Simulation summary

1. F-43m CdTe(110) on Amm2 BaTiO3(010): r2SCAN+rVV10 with HSE06 band edges valence offset (film less substrate) 2.03 eV, conduction offset (film less substrate) -0.192 eV
2. LiF (100) [Fm-3m]/GaN (100) [F-43m] junction: r2SCAN+rVV10 with HSE06 band edges valence offset (film less substrate) -5.32 eV, conduction offset (film less substrate) 3.52 eV